Simulation summary

the study of a defect (r2SCAN, against HSE06's band edges) predicts that interstitial F in aluminum orthotantalate (AlTaO<sub>4</sub>) (No. 109) has a formation energy of the defect with the Fermi level at mid-gap, under growth conditions that favour it of 3.13 eV and a formation energy of interstitial F at mid-gap, referenced to elemental F of 0.17 eV.
the study of a defect (r2SCAN, against HSE06's band edges) predicts that interstitial Ni in wurtzite zinc monoxide (No. 186) has a formation energy of the defect with the Fermi level at mid-gap, under growth conditions that favour it of 1.53 eV and an interstitial formation energy at mid-gap (elemental reference) of 1.53 eV.
the study of a defect (r2SCAN, against HSE06's band edges) predicts that B substituting for Si in Ga<sub>2</sub>SiS (No. 122) has a formation energy of the defect with the Fermi level at mid-gap, under growth conditions that favour it of 0.62 eV.
the study of a defect (r2SCAN, against HSE06's band edges) gives interstitial F in GeSi3 (P-4m2) a formation energy of the defect with the Fermi level at mid-gap, under growth conditions that favour it of 2.54 eV and an interstitial formation energy at mid-gap (elemental reference) of -1.69 eV.
the study of a defect (r2SCAN, against HSE06's band edges, with one trapped carrier's self-interaction removed) gives interstitial Br in Ag<sub>6</sub>SiO<sub>4</sub>(SO<sub>4</sub>) (No. 141) a formation energy of the defect with the Fermi level at mid-gap, under growth conditions that favour it of 2.52 eV and an interstitial formation energy at mid-gap (elemental reference) of 1.44 eV.